With SevenNet-l3i5 (machine-learned potential), we obtain for CdLuNO [Pmma] a conventional cell volume (8 atoms) of 125.2 Å³.
Calculations on CrB-type ThCo with r2SCAN+rVV10 yield a conventional cell volume of 160.8 Å³, a number of atoms in the cell of 8 and a volume per atom of 20.10 Å³.